Q: What does r²SCAN give for VNiP in Pnma?
A: The computed band gap is 0.0 eV.